DFT results

r²SCAN gives As₄Hf₂Ni₃PdTi in Pm, no. 6 a volume of 16 Å³/atom.
MACE-MPA-0+D3(BJ) (machine-learned potential) gives scheelite-type AsLaO₄ a volume of 13 Å³/atom.
DFT-LDA gives GaTi₂Zn in P4/mmm, no. 123 a volume of 14 Å³/atom.
r²SCAN predicts that Ca4Ge5Si2 in P2/m has a volume of 22 Å³/atom.
r²SCAN gives LiIn11(PF6)12 in P-3m1 a volume of 15 Å³/atom.
r²SCAN gives Ga₁₉P₄Sb₁₅ in R3, no. 146 a volume of 27 Å³/atom.
r²SCAN predicts that sillenite-type Bi₁₂O₂₀P has a volume of 16 Å³/atom.
r2SCAN+rVV10 gives Cu₂Te₃Zr in C2/m, no. 12 a volume of 25 Å³/atom.